Computed values

SbTaO$_{4}$ [I4$_{1}$/a, no. 88] by DFT (PBEsol) → unit-cell volume 300.0 Å³, number of formula units Z 4, volume per atom 12.50 Å³
BaSrMg$_{2}$Ta$_{2}$N$_{6}$ [Pmmn, no. 59] by DFT (PBEsol) → cell volume V 343.0 Å³, number of formula units Z 2
V9MoW [Cm] by DFT (r2SCAN) → unit cell volume 302.2 Å³, number of atoms in the cell 22
K2Zn(N3)N [P2/m] by r²SCAN+rVV10 → volume of the unit cell 550.2 Å³, number of atoms in the cell 28